DFT results

Crystal & Symmetry & Method & Result \\
\hline
intermetallic Ti$_3$Fe$_4$Zn & P4/mmm, #123 & r²SCAN & distance to the convex hull 116 meV atom⁻¹; cohesive energy 4.39 eV per atom; DOS at E$_F$ 0.50 per eV per atom; bare Sommerfeld coefficient 9.52 mJ/(mol K²); density 6.66 g/cm3 \\
RhAuGe$_2$ (rhodium gold germanide) & R$\bar{3}$m, #166 & r²SCAN & distance to the convex hull 141 meV atom⁻¹; cohesive energy 4.30 eV per atom; DOS at E$_F$ 0.58 per eV per atom; bare Sommerfeld coefficient 5.48 mJ/(mol K²); density 10.69 g/cm3; energy of formation including the spin-orbit interaction -0.146 eV per atom \\
Ca5Ag2N2 & C2/m & r2SCAN+rVV10 & distance to the convex hull 142 meV atom⁻¹; cohesive energy 3.56 eV per atom; DOS at E$_F$ 0.25 per eV per atom; bare Sommerfeld coefficient 5.31 mJ/(mol K²); density 3.30 g/cm3 \\
Zr$_4$As$_3$ (zirconium arsenide) & I$\bar{4}$3d, #220 & r²SCAN & distance to the convex hull 62 meV atom⁻¹; cohesive energy 5.66 eV per atom; DOS at E$_F$ 0.62 per eV per atom; bare Sommerfeld coefficient 10.22 mJ/(mol K²); density 7.20 g/cm3 \\
Ta6PtGa & Pm-3 & r²SCAN & distance to the convex hull 67 meV atom⁻¹; cohesive energy 7.33 eV per atom; DOS at E$_F$ 1.20 per eV per atom; bare Sommerfeld coefficient 22.56 mJ/(mol K²); density 16.29 g/cm3; energy of formation including the spin-orbit interaction -0.319 eV per atom \\
Hf$_3$Ni$_2$Pd$_2$As$_4$ (hafnium nickel palladium arsenide) & Pm, #6 & r²SCAN & distance to the convex hull 1 meV atom⁻¹; cohesive energy 5.20 eV per atom; DOS at E$_F$ 0.10 per eV per atom; bare Sommerfeld coefficient 2.5 mJ/(mol K²); density 10.42 g/cm3; energy of formation including the spin-orbit interaction -0.824 eV per atom \\
Sr3Ni4In2 & C2/m & r²SCAN & distance to the convex hull 96 meV atom⁻¹; cohesive energy 3.37 eV per atom; DOS at E$_F$ 0.69 per eV per atom; bare Sommerfeld coefficient 14.67 mJ/(mol K²); density 5.92 g/cm3 \\
Ba2Zn15Al2 & R-3m & r²SCAN & distance to the convex hull 62 meV atom⁻¹; cohesive energy 1.93 eV per atom; DOS at E$_F$ 0.19 per eV per atom; bare Sommerfeld coefficient 8.4 mJ/(mol K²); density 6.53 g/cm3 \\
Ag4Au2Sn3 & C2/m & r²SCAN & distance to the convex hull 48 meV atom⁻¹; cohesive energy 3.14 eV per atom; DOS at E$_F$ 0.28 per eV per atom; bare Sommerfeld coefficient 6.03 mJ/(mol K²); density 10.42 g/cm3; energy of formation including the spin-orbit interaction -0.017 eV per atom \\
intermetallic Hf$_3$Cu$_2$Ga$_4$ & C2/m, #12 & r²SCAN & distance to the convex hull 13 meV atom⁻¹; cohesive energy 4.72 eV per atom; DOS at E$_F$ 0.37 per eV per atom; bare Sommerfeld coefficient 7.92 mJ/(mol K²); density 10.68 g/cm3; energy of formation including the spin-orbit interaction -0.467 eV per atom \\
LiIr & P-6m2 & r²SCAN & distance to the convex hull 24 meV atom⁻¹; cohesive energy 4.61 eV per atom; DOS at E$_F$ 0.54 per eV per atom; bare Sommerfeld coefficient 2.54 mJ/(mol K²); density 12.48 g/cm3; energy of formation including the spin-orbit interaction -0.265 eV per atom \\
ZrPd14Ag & P4/mmm & r²SCAN & distance to the convex hull 20 meV atom⁻¹; cohesive energy 4.36 eV per atom; DOS at E$_F$ 1.02 per eV per atom; bare Sommerfeld coefficient 38.4 mJ/(mol K²); density 11.43 g/cm3 \\
CaNiSb (calcium nickel antimonide) & Pnma, #62 & r²SCAN & distance to the convex hull 15 meV atom⁻¹; cohesive energy 3.83 eV per atom; DOS at E$_F$ 0.54 per eV per atom; bare Sommerfeld coefficient 3.84 mJ/(mol K²); density 5.93 g/cm3; energy of formation including the spin-orbit interaction -0.731 eV per atom \\
Ra$_2$BiO$_4$ (radium bismuth oxide) & I4/mmm, #139 & r²SCAN & distance to the convex hull 0.0 meV atom⁻¹; cohesive energy 4.50 eV per atom; DOS at E$_F$ 0.11 per eV per atom; bare Sommerfeld coefficient 1.89 mJ/(mol K²); density 8.92 g/cm3; energy of formation including the spin-orbit interaction -2.068 eV per atom \\
Sr2PtIn2 & C2/m & r²SCAN & distance to the convex hull 35 meV atom⁻¹; cohesive energy 3.54 eV per atom; DOS at E$_F$ 0.55 per eV per atom; bare Sommerfeld coefficient 6.45 mJ/(mol K²); density 6.78 g/cm3; energy of formation including the spin-orbit interaction -0.712 eV per atom \\
CuV$_2$Se$_4$ (copper vanadium selenide) & Pm, #6 & r²SCAN & distance to the convex hull 50 meV atom⁻¹; cohesive energy 4.11 eV per atom; DOS at E$_F$ 0.45 per eV per atom; bare Sommerfeld coefficient 7.42 mJ/(mol K²); density 5.65 g/cm3 \\